First-principles data

Fe5Al3 [Im-3m], +2% biaxial strain in the (001) plane by PET-OMat-S (machine-learned potential) → cell volume per atom 11.9 Å^3/atom